## monoclinic Na3BiO4 (P2/c)
Boltzmann equation in the hybrid HSE06 results
off-diagonal fraction κOD/κL at 300 K from phonon Boltzmann transport at the HSE06 level: 12.37 %
κ_lat anisotropy (most conductive over least conductive direction) at T = 300 K in HSE06: 1.48
HSE06 lattice thermal conductivity along the least conductive direction at 300 K: 2.03 W/(m·K)
HSE06 average phonon linewidth-to-frequency ratio at 300 K: 3.5 %
direction-averaged lattice thermal conductivity κ_lat at 300 K from the HSE06 phonon BTE: 2.51 W/(m·K)